Simulation summary

Crystal & Method & Remark & CBO (La₀.₅Bi₀.₅Ga₀.₂₅Sc₀.₇₅O₃ relative to BaTi₀.₅Ge₀.₅O₃) [eV] \\
\hline
BaTi0.5Ge0.5O3/La0.5Bi0.5Ga0.25Sc0.75O3 on BaTi0.5Ge0.5O3(001) & a dielectric-dependent hybrid+SOC & this method failed a lab check: barrier for electrons & 0.345 \\